{"formula": "CsLiCu2Br4", "sg": "I222", "xc": "rSCAN", "remark": "doubtful: it includes the strain energy of another functional's geometry", "formation energy [eV per atom]": -1.19}
{"formula": "SrCl6F2", "sg": "P-1, No. 2", "xc": "r2SCAN+rVV10", "hole density of states mass [m_e]": 3.0, "effective density of valence states at 300 K [per cm³]": 1.3e+20, "distance to the next valence band [eV]": 0.21}
{"formula": "double perovskite Ba2MgWO6", "sg": "Fm-3m", "case": "(110) surface, ending in 2 O over Ba2MgWO2, from the bulk band edges", "xc": "HSE06", "surface electron affinity [eV]": 2.60}
{"formula": "Sb8Se9S3", "sg": "P-1, No. 2", "case": "K interstitial (K_i)", "xc": "a hydrogen-like model (on r2SCAN+rVV10's band mass)", "remark": "a hydrogen-like estimate", "defect's donor level, below the conduction-band bottom [eV]": 0.00, "defect's deepest level, from the nearer band edge [eV]": 0.00}